## trigonal PbSrF$_6$ [P312]
PET-MAD-S 1.6 (machine-learned potential) results
lowest optical phonon at the zone centre (negative if imaginary): 65.51 cm⁻¹